Computed values

Compound	Theory	Energy from the start [eV]
Si: the Si(001) surface with 1 Al and 2 O added, structure ab45d7	PBEsol	0.28